With MACE-MPA-0 (machine-learned potential), we obtain for MAX-phase niobium gallium carbide (-1.5% biaxial strain in the (0001) plane) an energy relative to the unstrained cell of 5.647 meV/atom and a mean in-plane stress, positive in tension of -4.184 GPa.

With r²SCAN, we obtain for YMnAlS4 [Imma] a bulk over shear modulus of 2.29, a longitudinal sound speed of 6.16 km/s, a transverse sound speed of 3.24 km/s, a mean sound speed of 3.62 km/s, a Debye temperature of 388 K and a minimum lattice thermal conductivity of 0.91 W/(m K).

With r²SCAN+U, we obtain for Fr2Cu3CoF12 [C2/m] a calculated whole band gap of the insulating spin of 0.63 eV.

Calculations on Mn5Al [P-3m1] with r²SCAN yield a bulk modulus of 79 GPa.

With r²SCAN+rVV10, we obtain for MnIn2Se3S [P1] a Neel temperature of 19 K, a mean field temperature of 30 K, a Curie Weiss temperature of -46 K, a magnon bandwidth of 3.9 meV, a fastest magnon speed of 3.1 km/s and a slowest magnon speed of 0.66 km/s.

With r²SCAN, we obtain for BaRh2SnAs [I4mm] a calculated band gap of 0.00 eV.

Calculations on fcc Cu(111) deposited on CaFe2O4-type SrIn2O4(100) with r²SCAN+rVV10 with HSE06 band edges (remark: this method failed a lab check: a barrier's change between two metals on one substrate) yield an electron barrier of 0.812 eV and a hole barrier of 2.68 eV.

Calculations on As incorporated on the S sublattice (next to 1 Ag, 2 Cr and 1 Ti) in AgCrTiS4 [I212121] (1 in 16) with HSE06 (remark: doubtful: the moment doesn't fit the electron count, so bands are partly filled on this k-mesh) yield a calculated gap between filled and empty levels of 0.000 eV, a net spin moment of the cell of 11.25 μB and a largest spin moment on one atom of 3.012 μB.

With r²SCAN+rVV10 and r²SCAN, we obtain for CaNb2F12 [C2] an elastic constant (C44) of 8.3 GPa, an elastic constant (C55) of 15.6 GPa, an elastic constant (C66) of 9.9 GPa, an elastic constant (C15) of 4.2 GPa, an elastic constant (C25) of -4.2 GPa and an elastic constant (C35) of 0.3 GPa.

Calculations on As substituting for N (6-fold site) in Mg5ZnN4 [Pmmn] (1 in 16) with r²SCAN yield a lattice constant a of 6.853 Å, a lattice constant b of 7.133 Å, a lattice constant c of 5.194 Å, a mean distance from the doped site to its 6 nearest neighbours of 2.491 Å and a change in volume per atom of 4.557 %.

With r²SCAN+rVV10, we obtain for Au2SeCl2 [P-1] an electron effective mass of 0.62 m_e.

Calculations on a film of Pb(001) on Sn-terminated 211 MAX-type Zr2SnC(0001) with r²SCAN+rVV10 yield a work of separation of 1.26 J/m², a work of adhesion (at most twice the metal's surface energy) of 0.93 J/m², a contact angle of 0 degrees and a spacing of 2.75 Å.

Calculations on Lu2Au2In [P4/mbm] with r²SCAN yield a reflectance (450 nm) of 45 %, a reflectance (550 nm) of 60 %, a reflectance (633 nm) of 71 % and a reflectance (650 nm) of 70 %.

Calculations on Cs2RuBr5Cl [I4mm] with HSE06 yield a formation energy of -1.26 eV/atom.

With r²SCAN + spin-orbit coupling, we obtain for n-type conduction in pilsenite (Bi4Te3) (remark: The undoped crystal's own electrons and holes change the coefficient by 10 μV/K or more up to 10¹⁹ per cm³ at 300 K, up to 10²⁰ at 600 K and up to 10²⁰ at 900 K, and the second set's often at heavier doping and lower temperature too. Those values hang on the overlap, and on giving electrons and holes the same relaxation time. r2SCAN can close a real gap) a Seebeck coefficient at 300 K (doping 1e+18 per cm³) of -93 μV/K, a Seebeck coefficient at 300 K (doping 1e+20 per cm³) of -94 μV/K and a Seebeck coefficient at 300 K (doping 1e+21 per cm³) of -34 μV/K.

With r²SCAN, we obtain for Th2Mn12P7 [P-6] a largest spin moment within a sphere of 3.77 μB.

With r²SCAN, we obtain for NiAs-type titanium monoantimonide (no spin) a bulk modulus of 97 GPa.

Calculations on La2Ni2Al [Immm] with r²SCAN (remark: metallic, and in good metals electrons carry most of the heat) yield a bulk over shear modulus of 3.12, a longitudinal sound speed of 3.95 km/s, a transverse sound speed of 1.87 km/s, a mean sound speed of 2.10 km/s, a Debye temperature of 228 K and a minimum lattice thermal conductivity of 0.56 W/(m K).

With GFN1-xTB (tight binding), we obtain for ordered Ge0.625Si0.375 [R3m] (+1.2% uniaxial strain along [11-20]) a volume of 23.6 Å³/atom.

Calculations on the interface of InP with InAsP (P content 25%), coherently strained to (110)-oriented In0.5625Al0.4375As with HSE06 + spin-orbit coupling yield an electron barrier from the first layer into the second of -0.273 eV, a hole barrier from the first layer into the second of -0.480 eV, a calculated first layer's gap of 1.351 eV and a calculated second layer's gap of 0.597 eV.

Calculations on BaThSb2 [R-3m] with r²SCAN+rVV10 shifted to the HSE06 gap yield a refractive index at long wavelengths of 3.77, an electronic permittivity of 14.2, a refractive index at 589 nm of 3.31, a birefringence at long wavelengths of 0.266, a birefringence at 589 nm of 0.265 and an onset of direct absorption at 1 per μm of 0.82 eV.

With r²SCAN, we obtain for La2AgAl3 [Fmmm] a plasma frequency of 2.74 eV, a rms Fermi velocity of 3.03 ×10⁵ m/s, a resistivity times mean free path of 21.8 ×10⁻¹⁶ Ω m², a lowest plasma frequency of 2.49 eV, a highest plasma frequency of 2.86 eV and a resistivity times mean free path along best axis of 18.3 ×10⁻¹⁶ Ω m².

Calculations on Ti2Pd3Ag [P4/mmm] with r²SCAN yield a colour CIELAB (L*) of 72, a colour CIELAB (a*) of 2, a colour CIELAB (b*) of 2 and a colour CIELAB (C*) of 3.

Calculations on LaNiCuSn2 [P4/nmm] with r²SCAN yield a shear modulus of 36.2 GPa, a Young's modulus of 96.2 GPa, a Poisson ratio of 0.33, a density of 7.96 g/cm³ and a hydrostatic bulk modulus of 94.0 GPa.

With r²SCAN+rVV10, we obtain for C16H15BrN2O2 [Cc] a field gradient Vzz (Br) of 74.8 ×10²¹ V/m², a field gradient's asymmetry (Br) of 0.06, a quadrupole coupling size (Br) of 559 MHz and a highest NQR line (Br) of 279 MHz.

With r²SCAN+U, we obtain for Ba8Mn3Os4WO24 [R-3m] a volume of 13.9 Å³/atom.

With r²SCAN + spin-orbit coupling, we obtain for K2Cu2PdBr6 [C2/m] a r2SCAN gap with the coupling of 0.65 eV.

With r²SCAN+rVV10, we obtain for BaCeAgS3 [Cmcm] an energy above hull of 0.0 meV/atom, a cohesive energy of 5.07 eV/atom and a density of 5.24 g/cm³.

With BLYP, we obtain for Ba2CdO3 [Pnma] (remark: doubtful) a hole mass (harmonic mean over directions) of 1.820 m_e.

With r²SCAN, we obtain for electron self-trapping in ordered Cd0.25Zn0.75O [Pmn21] (remark: no self-trapped carrier was found) a trapping energy of 0.00 eV.

Calculations on Ca4RhN [C2/c] with r²SCAN yield a states at the Fermi level of 0.41 per eV per atom.

Calculations on ScZr3Sn2C2 [P3m1] with PBEsol + spin-orbit coupling yield a highest phonon energy of 72 meV.